Computed values

## LaScAs (P4/nmm)
r²SCAN+rVV10 results
density: 5.78 g/cm³

## BaSrPt₂Ga₄ (Amm2)
DFT (r2SCAN) results
quadrupole coupling size (Sr): 54.8 MHz
highest NQR line (Sr): 8.42 MHz

## Cs₃Ir₄P₄ (I4/mmm), (001) slab
r²SCAN+rVV10 results
surface energy: 0.2 J/m²

## GaAl₃N₄ (Cm), point defect Hᵢ
r²SCAN with HSE06 band edges results
transition level above valence band (+1/-1): 2.97 eV
transition level below conduction band (+1/-1): 1.92 eV

## SrFe₄As₁₂ skutterudite
DFT (r2SCAN) results
states at the Fermi level: 0.096 per eV per atom

## In2AsP (I-42d)
r²SCAN+rVV10 and r²SCAN results
largest longitudinal e: 0.02 C/m²
largest longitudinal d: 0.2 pC/N
largest shear d: 0.5 pC/N
size of hydrostatic d: 0.0 pC/N
largest longitudinal g: 2.0 mV m/N
largest thickness coupling k2: 0.0 %

## TaIr₂Ni (P4/mmm)
hybrid DFT (HSE06) results
volume: 14 Å³ per atom

## Zr₂SnSiTe₂ (P4̄m2)
DFT (r2SCAN) results
electrons per atom (filled shells, Zr 4d): 3.1
band centre from the Fermi level (filled shells, Zr 4d): -2.87 eV
electrons per atom (filled shells, Sn 5s): 1.3
band centre from the Fermi level (filled shells, Sn 5s): -8.04 eV
electrons per atom (filled shells, Sn 5p): 2.7
band centre from the Fermi level (filled shells, Sn 5p): -3.66 eV

## PbMnO3 (P2/c)
r²SCAN+U+rVV10 results
plasma frequency: 0.96 eV
rms Fermi velocity: 1.19 ×10⁵ m/s
resistivity times mean free path: 83.3 ×10⁻¹⁶ Ω m²
lowest plasma frequency: 0.85 eV
highest plasma frequency: 1.13 eV
resistivity times mean free path along best axis: 66.0 ×10⁻¹⁶ Ω m²

## SrBr₂ (P4/n)
r²SCAN+rVV10 results
electron mass (in the ab plane): 0.55 m_e
electron mass (along c): 0.54 m_e

## RbAgPb₂Br₆ (R3)
r²SCAN+rVV10 results
nearest neighbours (Ag–Br): 2.86 Å
nearest neighbours (Pb–Br): 2.96 Å
nearest neighbours (Rb–Br): 3.28 Å

## TaPtCu₄ (F4̄3m)
HISS results
lowest optical phonon at the zone centre (negative if imaginary): 98.25 cm⁻¹

## TmPtCuSi₂ (I4̄m2)
DFT (r2SCAN) results
remark: 4f levels left out
calculated band gap: 0.0 eV

## La₃CoSn₂ (Pnma)
DFT (r2SCAN) results
calculated band gap: 0.0 eV

## TaTiRu₂ (Pmma), 1/1 SL
DFT (r2SCAN) results
volume: 15 Å³ per atom

## Mg₃Al₂P₄ (C2/c), at 1.5 GPa
hybrid DFT (HSE06) results
volume: 19 Å³ per atom